Computed values

compound  symmetry  system  functional  remark  result
Al$_{3}$Ge$_{2}$NiSc$_{3}$  P$\bar{6}$2m  -  r2SCAN  -  formation energy from the elements -0.8 eV/atom
As$_{2}$Ba$_{2}$NRu$_{2}$  C2/m  -  r2SCAN  -  ħω_p 2.38 eV; √⟨v_F²⟩ 3.22 ×10⁵ m/s; resistivity–mean free path product (ρλ) 30.5 ×10⁻¹⁶ Ω m²; minimum unscreened plasma frequency 1.38 eV; ħω_p (max) 2.80 eV; figure of merit ρλ along the optimal transport axis 23.3 ×10⁻¹⁶ Ω m²
P$_{2}$Sb$_{2}$TaTi$_{3}$  P3m1  with the lattice vectors of ZrTi$_{3}$Sb$_{2}$P$_{2}$  HSE06  -  density of states within about 0.2 eV of the Fermi energy 0.322 states/eV per atom
Ag$_{2}$HfO$_{8}$P$_{2}$  P$\bar{3}$  -  r2SCAN  -  ⟨V$_{Bader}$⟩(Ag) 21.3 Å^3; ⟨V$_{Bader}$⟩(Hf) 9.9 Å^3; ⟨V$_{Bader}$⟩(P) 2.7 Å^3; ⟨V$_{Bader}$⟩(O) 14.9 Å^3
ordered Ba$_{0.5}$Sr$_{0.5}$  P$\bar{3}$m1  -  PBEsol  -  atomic volume 55 Å^3/atom
Ni$_{10}$Si$_{2}$Tb  P4/nmm  -  r2SCAN  -  N(E$_{F}$) 0.78 per eV per atom
AgAlGe$_{2}$Sr  I$\bar{4}$m2  -  r2SCAN  -  Im ε$_{inter}$ at ħω = 3 eV 20; Im ε$_{inter}$ at ħω = 5 eV 6.6
Mg$_{2}$Se$_{4}$Si  I$\bar{4}$2m  -  r2SCAN+rVV10 shifted to the HSE06 gap  -  absorption threshold for vertical transitions at α = 1 μm⁻¹ 4.01 eV; computed E$_{onset}$ − E$_{g}$ 0.24 eV; absorption threshold for vertical transitions at α = 10 μm⁻¹ 4.21 eV; α at 589 nm (direct transitions only) 0.00 per μm; theoretical maximum power conversion efficiency of a 0.5 μm thick solar cell from direct absorption 0.0 %
Co$_{3}$NiSn$_{2}$  P2$_{1}$/m  -  r2SCAN  the magnetic order is undecided  net magnetic moment μ 0.6 μB per atom
bertrandite Be$_{4}$H$_{2}$O$_{9}$Si$_{2}$  -  -  SCAN  -  polycrystalline shear modulus G 80.8 GPa; polycrystalline Young's modulus E 172 GPa; effective isotropic Poisson ratio 0.0663; elastic stiffness constant C$_{11}$ 219 GPa; elastic stiffness constant C$_{12}$ 3.1 GPa; elastic stiffness constant C$_{13}$ 11.1 GPa
BeHgS$_{2}$  Pmc2$_{1}$  -  r2SCAN+SOC  -  computed bandgap energy 1.5 eV
CsCl-type PuRu  -  -  r2SCAN  -  formation energy from the elements -0.2 eV/atom
TiNi2  P63/mmc  (10-10) surface, 8.1 Å film  HSE03  doubtful: it includes the strain energy of another functional's geometry  E$_{surf}$ 2.2 J m⁻²
Tb3CuSiSe7  P63  F on Se's site, site 6c at 0.1 0.58 0.74  r2SCAN with HSE06 band edges  4f levels left out  (−1/+1) CTL above the VBM 1.74 eV; (−1/+1) CTL below the CBM 0.61 eV
CdCl$_{6}$Ir  C2  -  r2SCAN+rVV10  -  N(E$_{F}$) 0.56 per eV per atom
PdTiV  P4/nmm  -  r2SCAN  -  N(E$_{F}$) 0.84 per eV per atom
CoNi$_{5}$Sc$_{6}$  Cmmm  -  r2SCAN  -  number of electrons in occupied 3d states per Sc atom 2.0; Sc 3d-band center vs. E$_{F}$ (occupied states) -2.14 eV; number of electrons in occupied 3d states per Co atom 7.9; Co 3d-band center vs. E$_{F}$ (occupied states) -2.04 eV; number of electrons in occupied 3d states per Ni atom 8.9; Ni 3d-band center vs. E$_{F}$ (occupied states) -2.16 eV
Co$_{2}$F$_{7}$K$_{2}$  Ama2  -  r2SCAN+U  -  formation energy from the elements -2.6 eV/atom
BaS$_{3}$Zr  R$\bar{3}$c  -  PBEsol  -  min. optical phonon freq. at Γ (imag. as negative) -33.51 cm-1
ordered AlSb$_{0.25}$As$_{0.75}$  P$\bar{4}$3m  Mn$_\text{Al}$ center  r2SCAN+rVV10 with HSE06 band edges  -  FWHM at 300 K of the luminescence from electron capture by a centre of charge 0 0.23 eV
a-SiO$_{2}$-La$_{2}$O$_{3}$-Al$_{2}$O$_{3}$ (20.3 mol% La$_{2}$O$_{3}$ and 10.5 mol% Al$_{2}$O$_{3}$, balance SiO$_{2}$)  -  -  r2SCAN+rVV10  a learned potential made the glass  mass density 3.925 g/cm3; tensile modulus 78.763 GPa; ⟨CN_cation⟩ 5.069; mean bond length ⟨d⟩ 2.047 Å; formation energy -3.289 eV/atom
NiPtZn  Cm  -  r2SCAN  -  PDOS(E$_{F}$) of nickel 3d orbitals per eV per atom of Ni 0.84; PDOS(E$_{F}$) of platinum 5d orbitals per eV per atom of Pt 0.29; PDOS(E$_{F}$) of zinc 3d orbitals per eV per atom of Zn 0.011
AgAl$_{6}$Cu$_{3}$  P3m1  -  PBEsol  -  density of states within about 0.2 eV of the Fermi energy 0.265 states/eV per atom
CrPdTe$_{3}$  R$\bar{3}$  -  r2SCAN  -  elastic constant C$_{11}$ 101 GPa; elastic constant C$_{12}$ 49.0 GPa; elastic constant C$_{13}$ 53.4 GPa; elastic constant C$_{33}$ 69.1 GPa; elastic constant C$_{44}$ 19.6 GPa; elastic constant C$_{14}$ 1.7 GPa
Ba2FeO3F  P4/nmm  -  r2SCAN+U shifted to the HSE06 gap  -  absorption threshold for vertical transitions at α = 1 μm⁻¹ 3.91 eV; computed E$_{onset}$ − E$_{g}$ 0.10 eV; absorption threshold for vertical transitions at α = 10 μm⁻¹ 4.06 eV; α at 589 nm (direct transitions only) 0.00 per μm; theoretical maximum power conversion efficiency of a 0.5 μm thick solar cell from direct absorption 0.1 %
AcO$_{6}$Rb$_{3}$Sb$_{2}$  P$\bar{3}$m1  -  r2SCAN  -  zz component of the Ac electric-field-gradient tensor in its principal axis system -8.54 ×10²¹ V/m²; (V$_{xx}$ − V$_{yy}$)/V$_{zz}$ at the Ac site 0.00; zz component of the Sb electric-field-gradient tensor in its principal axis system -30.6 ×10²¹ V/m²; (V$_{xx}$ − V$_{yy}$)/V$_{zz}$ at the Sb site 0.00; modulus of the antimony nuclear quadrupole coupling e²Qq/h 402 MHz; highest-frequency Sb NQR line 120 MHz
As$_{2}$MgNi$_{2}$Pu  P$\bar{3}$m1  -  r2SCAN  -  atomic volume 16 Å^3/atom
cubic Zr₂TcIn  Fm3̄m  -  r2SCAN  -  net magnetic moment μ 0.0 μB per atom
tetragonal Ag$_{2}$CdI$_{4}$  I$\bar{4}$2m  conduction electrons  HSE06 + spin-orbit coupling  -  Seebeck coefficient at 900 K and a carrier concentration of 1e+18 cm⁻³ -472 μV/K; Seebeck coefficient at 900 K and a carrier concentration of 1e+19 cm⁻³ -278 μV/K; Seebeck coefficient at 900 K and a carrier concentration of 1e+20 cm⁻³ -113 μV/K
Sc2Pt4Si3  Cmce  -  r2SCAN  -  Im ε$_{inter}$ at ħω = 3 eV 12; Im ε$_{inter}$ at ħω = 5 eV 10
LaO$_{2}$SSc  P4mm  -  r2SCAN  -  modulus of the scandium nuclear quadrupole coupling e²Qq/h 25.9 MHz; highest-frequency Sc NQR line 5.55 MHz; zz component of the O electric-field-gradient tensor in its principal axis system -1.33 ×10²¹ V/m²; (V$_{xx}$ − V$_{yy}$)/V$_{zz}$ at the O site 0.11; modulus of the oxygen nuclear quadrupole coupling e²Qq/h 0.821 MHz; highest-frequency O NQR line 0.246 MHz
Pa2SeCl8  C2/m  -  r2SCAN+rVV10  -  formation energy from the elements -2.0 eV/atom